Simulation summary

| Formula | Space group | Functional | Result |
|---|---|---|---|
| K3Ta(O2)4 | I-42m, #121 | r²SCAN | dimensionless Fröhlich coupling strength for electrons 8.31; Fröhlich polaron coupling constant for holes 14.1; effective LO phonon energy ħω_LO 27 meV |
| SiO2 | P2_1/c, #14 | r²SCAN | dimensionless Fröhlich coupling strength for electrons 1.72; electron polaron binding energy E_p 184 meV; m*_pol (electron) 0.75 m_0; Fröhlich polaron coupling constant for holes 4.40; binding energy of the hole polaron 491 meV; polaron-renormalised hole mass 10 m_0 |
| BaLa2Sc2O7 | P4_2/mnm, #136 | r²SCAN | dimensionless Fröhlich coupling strength for electrons 2.99; electron polaron binding energy E_p 207 meV; effective LO phonon energy ħω_LO 66 meV |
| Suzuki phase Na6CdCl8 | - | r²SCAN | dimensionless Fröhlich coupling strength for electrons 3.20; electron polaron binding energy E_p 105 meV; m*_pol (electron) 1.0 m_0; effective LO phonon energy ħω_LO 31 meV |
| K2ZrO3 | Pnma | r²SCAN | dimensionless Fröhlich coupling strength for electrons 2.75; electron polaron binding energy E_p 147 meV; m*_pol (electron) 0.95 m_0; effective LO phonon energy ħω_LO 52 meV |
| Ba3Y2O6 | I4/mmm, #139 | r²SCAN | dimensionless Fröhlich coupling strength for electrons 6.14; Fröhlich polaron coupling constant for holes 6.41; effective LO phonon energy ħω_LO 41 meV |
| Ag2B2Se3S | C2, #5 | r²SCAN | dimensionless Fröhlich coupling strength for electrons 0.383; electron polaron binding energy E_p 11 meV; m*_pol (electron) 0.32 m_0; effective LO phonon energy ħω_LO 29 meV |
| MgSnAsP | Cc | r2SCAN+rVV10 and r2SCAN | dimensionless Fröhlich coupling strength for electrons 0.170; electron polaron binding energy E_p 6.5 meV; m*_pol (electron) 0.13 m_0; Fröhlich polaron coupling constant for holes 0.311; binding energy of the hole polaron 12 meV; effective LO phonon energy ħω_LO 38 meV |
| montebrasite (LiAl(PO4)(OH)) | - | r²SCAN | dimensionless Fröhlich coupling strength for electrons 2.08; electron polaron binding energy E_p 200 meV; m*_pol (electron) 0.77 m_0; Fröhlich polaron coupling constant for holes 6.29; effective LO phonon energy ħω_LO 94 meV |
| BaAg2SnSe4 | I222 | r2SCAN+rVV10 and r2SCAN | dimensionless Fröhlich coupling strength for electrons 0.921; electron polaron binding energy E_p 15 meV; m*_pol (electron) 0.30 m_0; Fröhlich polaron coupling constant for holes 1.07; binding energy of the hole polaron 18 meV; polaron-renormalised hole mass 0.43 m_0 |
| Ba3PtAl10O20 | C2/m, #12 | r²SCAN | dimensionless Fröhlich coupling strength for electrons 21.1; Fröhlich polaron coupling constant for holes 7.89; effective LO phonon energy ħω_LO 53 meV |
| SrGaO(BO3) | Pccn, #56 | r²SCAN | dimensionless Fröhlich coupling strength for electrons 2.94; electron polaron binding energy E_p 153 meV; m*_pol (electron) 0.95 m_0; Fröhlich polaron coupling constant for holes 10.2; effective LO phonon energy ħω_LO 50 meV |
| CaAg2TiS4 | I-42m, #121 | r²SCAN | dimensionless Fröhlich coupling strength for electrons 1.16; electron polaron binding energy E_p 41 meV; m*_pol (electron) 1.2 m_0; Fröhlich polaron coupling constant for holes 1.23; binding energy of the hole polaron 43 meV; polaron-renormalised hole mass 1.3 m_0 |
| AlPO4 | P2_1, #4 | r²SCAN | dimensionless Fröhlich coupling strength for electrons 2.13; electron polaron binding energy E_p 192 meV; m*_pol (electron) 0.86 m_0; Fröhlich polaron coupling constant for holes 5.99; effective LO phonon energy ħω_LO 88 meV |
| Na3Sc(BO3)2 | P2_1/c, #14 | r²SCAN | dimensionless Fröhlich coupling strength for electrons 3.00; electron polaron binding energy E_p 213 meV; m*_pol (electron) 1.2 m_0; Fröhlich polaron coupling constant for holes 6.99; effective LO phonon energy ħω_LO 68 meV |
| ErAsTe | Pnma, #62 | r²SCAN | dimensionless Fröhlich coupling strength for electrons 0.170; electron polaron binding energy E_p 3.1 meV; m*_pol (electron) 0.18 m_0; effective LO phonon energy ħω_LO 18 meV |